Crystal  Space group  Theory  Real part of the dielectric function at 633 nm  ε″(633 nm)
ScCoIr2B  P4/mmm  r²SCAN  15  16